First-principles data

We ran WC on IrTa in Pnma (remark: doubtful: it includes the strain energy of another functional's geometry) and found that its energy relative to the P4/mmm structure is 37.07 meV/atom.